Calculated properties

monoclinic Na₂Zn₂S₃ (C2/c) by DFT-r2SCAN → distance to the convex hull 2 meV/atom, atomization energy per atom 3.12 eV per atom, ρ 3.19 g/cm3
orthorhombic KLi₂Bi (Pmmn) by PET-OMAD-S+D3(BJ) (machine-learned potential) → bulk modulus B0 20 GPa
SrV2O6 (C2/m), +0.8% biaxial strain in the (010) plane by HSE06+BSE → Eb (lowest direct exciton) 1.396 eV, first bright exciton energy EX 3.388 eV, index of refraction n at a wavelength of 589 nm accounting for electron-hole attraction 2.311
GeTe₂, (001)-cut slab, thickness t ≈ 12 Å by vdW-DF2 (remark: doubtful: the gap is so narrow that the bands may be crossed or inverted) → calculated Eg^dir 0.151 eV
rhombohedral Sc₂Rh₃In₂ (R3̄m) by DFT-r2SCAN → reflection dip wavelength λ_dip 400 nm, R_min at the reflectivity dip 36 %
tetragonal Be₅P₄F₁₀ (P4̄m2), element: P by an NMR calculation (GIPAW in r²SCAN-L) → Ω_max(³¹P) 425 ppm
rhombohedral CaIn₂Sb₂ (R3̄m) by DFT-HSE06 → calculated VBM–CBM gap 0.0 eV
tetragonal Sn₃O₄ (P4₂/mbc), Cl_O defect, 8g (0.33, 0.83, 0.25) by r²SCAN with HSE06 band edges → zero-phonon transition energy for hole capture by the q = -1 defect 1.56 eV, classical activation energy for non-radiative capture of a hole by the defect with charge -1 0.03 eV
orthorhombic CsNaHfSe₃ (Cmcm) by r²SCAN+rVV10 → magnitude of CQ(Na) 0.506 MHz, frequency of the uppermost Na NQR line 0.269 MHz, Vzz at the Hf nucleus 9.13 ×10²¹ V/m², ηQ(Hf) 0.34, magnitude of CQ(Hf) 744 MHz, frequency of the uppermost Hf NQR line 157 MHz
monoclinic Ba₂Si₃O₈ (P2₁) by DFT-r2SCAN → b-axis hole mass mh,b 21 mₑ, effective hole mass along a direction tilted 21° from the normal to the b–c plane 40 mₑ
tetragonal ThCuNO (P4/nmm) by DFT-PBEsol → median of the optical transition energies 4.162 eV
tetragonal BiIn₂Te₄ (P4/nnc) by HSE06 + spin-orbit coupling → thermoelectric power of the undoped crystal at 600 K with density-of-states scattering 962 μV/K, thermoelectric power of the undoped crystal at 900 K with density-of-states scattering 630 μV/K
Ba2BiSbO6 (C2/m), La on Ba's site by r²SCAN with HSE06 band edges → transition level (−/+) above Ev 2.60 eV
ZnGaSnSb3 (Imm2) by r²SCAN+rVV10 → formation energy -0.1 eV per atom
rhombohedral RbYbO₂ (R3̄m) by DFT-r2SCAN → √⟨u_c²⟩ of Rb at 298 K 0.099 Å, rms thermal displacement of Rb atoms normal to the c axis at 298 K 0.104 Å, √⟨u_c²⟩ of Yb at 298 K 0.074 Å, rms thermal displacement of Yb atoms normal to the c axis at 298 K 0.061 Å, √⟨u_c²⟩ of O at 298 K 0.083 Å, rms thermal displacement of O atoms normal to the c axis at 298 K 0.078 Å
triclinic CsTaSiS₅ (P1̄) by r²SCAN+rVV10 → energy offset between the first and second valence bands 0.07 eV
cubic TaWCr₄ (F4̄3m) by DFT-r2SCAN → G-modulus 76.9 GPa, modulus of elasticity 211 GPa, Poisson's ratio ν 0.37, ρ 11.9 g/cm3, K 276 GPa, elastic anisotropy (universal index) 0.58
monoclinic TlGeF₂Br (P2₁/m), two-dimensional structure, 2-layer by TM → surface ionization potential (IP) 5.9 eV
tetragonal Gd₂Pd₂Pb (P4/mbm) by DFT-r2SCAN → dNN(Pd–Pd) 2.77 Å, shortest Gd–Pd distance 2.90 Å, shortest Pd–Pb distance 3.09 Å
Mg3Nb2O8 (C2/m), (110) surface, ending in half a plane of Mg over O, O, Mg and Nb, from the bulk band edges by DFT-HSE06 → surface ionization potential (IP) 7.0 eV
tetragonal AgSbSn₂ (P4/mmm) by DFT-r2SCAN (remark: doubtful: differences from other cells or methods may come from unequal k-meshes, smearings or other settings; without LO-TO splitting) → top zone-centre optical mode 96 cm-1
tetragonal Sc₆AlN₇ (I4/mmm) by DFT-r2SCAN → lattice parameter a 3.162 Å, unit-cell parameter c 31.04 Å, ρ 4.224 g/cm3, mean nearest-neighbor separation 2.167 Å, shortest Sc nearest-neighbour distance 2.098 Å, d_max from Sc to its first coordination shell 2.309 Å
trigonal BaCa(SO₄)₂ (P3̄m1) by r²SCAN shifted to the HSE06 gap → E_onset (direct absorption, α = 1/μm) 7.57 eV, calculated onset–gap separation (E_onset − E_gap) 0.38 eV, E_onset (direct absorption, α = 10/μm) 8.78 eV, direct optical absorption coefficient α at λ = 589 nm 0.00 per μm, η_max of an ideal 0.5 μm thick solar cell (direct transitions only) 0.0 %
cubic ordered Ba₀.₈₇₅Ca₀.₁₂₅O (Fm3̄m) by DFT-r2SCAN → magnetic moment per atom 0.0 μ_B/atom